Simulation summary

When Zn2SnAs2I2 [P-4m2] is calculated with HSE06, the assured complexity factor of the electrons in HSE06 is 0.9, the assured density-of-states mass of the electrons in HSE06 is 0.19 mₑ, the least vertical distance from the electrons' band to the next, near its edge, in HSE06, up to 5 eV is 0.35 eV and the mean mass of the heavier carrier in HSE06 is 0.84 mₑ.